Computed values

Ag3CdBi8S15 [P1], close pair / r2SCAN meta-GGA / closest separation of the Cd atom pair: 3.949 angstrom